crystal & theory & volume of the unit cell (Z = 1) [Å³] \\
\hline
tetragonal perovskite barium titanate & r2SCAN & 64.89 \\